First-principles data

Compound; Symmetry; Functional; Volume of the unit cell [Å³]; Number of atoms in the cell
hafnium carbide (Hf2C); P-3m1, no. 164; HSEsol; 48.65; 3